First-principles data

crystal; symmetry; functional; result
W₂Nb intermetallic; Cmmm; hybrid DFT (HSE06); "volume of the conventional unit cell 196.2 Å³; number of formula units Z 4"
Sr2PtBi; Fm-3m; r2SCAN+rVV10; "volume of the conventional unit cell 461.9 Å³; number of atoms in the cell 16"
anticotunnite Li₂O; -; hybrid DFT (HSE06); volume of the conventional unit cell (Z = 4) 90.46 Å³
tungsten rhodium arsenide (WRh₃As₅); P6̄m2; r2SCAN+rVV10; "volume of the conventional unit cell (9 atoms) 162.4 Å³; volume per atom 18.04 Å³"
In₄NP₂As; Cm; PBE0; "volume of the conventional unit cell (16 atoms) 373.2 Å³; volume per atom 23.33 Å³"
copper silicide (Cu₄Si); I4̄2m; PET-OMat-S (machine-learned potential); volume of the conventional unit cell (Z = 2) 134.7 Å³
BaNCSCl; P2₁/m; PET-OMat-S+D3(BJ) (machine-learned potential); volume of the conventional unit cell (10 atoms) 231.9 Å³
YInGa2O6; P-3m1; DFT-PBE; volume of the conventional unit cell (10 atoms) 125.4 Å³
akimotoite (MgSiO3); R-3; r2SCAN+D3; "volume of the conventional unit cell (hexagonal axes, 30 atoms) 260.1 Å³; volume per atom 8.670 Å³"
Cd3HgSe4; Pm; PBE+D3(BJ); volume of the conventional unit cell (8 atoms) 231.8 Å³
tantalum vanadium carbide (Ta₅VC₃); P31m; DFT (r2SCAN); volume of the conventional unit cell (Z = 1) 120.3 Å³
beryllium hafnium telluride (BeHfTe); Cmcm; DFT (r2SCAN); "volume of the conventional unit cell 248.4 Å³; number of atoms in the cell 12"
zirconium titanium molybdenum nitride (ZrTi₄MoN₆); P3m1; hybrid DFT (HSE06); volume of the conventional unit cell (12 atoms) 117.6 Å³
GeS2; I-42d; DFT (r2SCAN); volume of the conventional unit cell (Z = 4) 291.4 Å³
LuBrF2; Cmcm; HSE06+D3; "volume of the conventional unit cell 281.3 Å³; number of atoms in the cell 16"
Na₅(HPO₄)(PO₄); Pm; DFT (r2SCAN); volume of the conventional unit cell (Z = 1) 204.0 Å³
TiTaSb; I4/mmm; DFT (LDA); "volume of the conventional unit cell (12 atoms) 223.6 Å³; volume per atom 18.63 Å³"
Nb₄W₅ intermetallic; P3̄m1; hybrid DFT (HSE06); volume of the conventional unit cell (9 atoms) 149.0 Å³
C₆H₁₄Cl₄CoN₂; P2₁/c; rVV10; "volume of the conventional unit cell 1132 Å³; number of formula units Z 4"
sodium palladium chromium selenide (Na₃PdCr₂Se₆); C2/m; DFT (r2SCAN); "volume of the conventional unit cell 502.6 Å³; number of formula units Z 2"
Y8Fe2As9; C2/m; DFT (r2SCAN); "volume of the conventional unit cell (38 atoms) 879.3 Å³; volume per atom 23.14 Å³"
C18H12; C2/c; DFT (LDA); volume of the conventional unit cell (120 atoms) 1036 Å³
cesium lithium gadolinium bromide (Cs₂LiGdBr₆); Fm3̄m; DFT-PBE; "volume of the conventional unit cell 1426 Å³; number of formula units Z 4; volume per atom 35.66 Å³"
Ga2Si2O7; C2/m; DFT-PBEsol; "volume of the conventional unit cell (22 atoms) 229.1 Å³; volume per atom 10.41 Å³"